First-principles data

zirconium ditelluride (space group C2/m)
functional: r2SCAN+rVV10
L*: 73
a* value: 1
b* coordinate in CIELAB colour space: 11
CIELAB chroma: 11

Ho2OsB6 (space group Pbam)
functional: r2SCAN
L*: 73
a* value: 0.00
b* coordinate in CIELAB colour space: 0.00
CIELAB chroma: 0.00

Cu2Si2AsP3 (space group C2)
functional: r2SCAN
L*: 49
a* value: 14
b* coordinate in CIELAB colour space: -19
CIELAB chroma: 24

LaY2Bi3 (space group P-3m1)
functional: r2SCAN+rVV10
L*: 70
a* value: 1
b* coordinate in CIELAB colour space: -1
CIELAB chroma: 1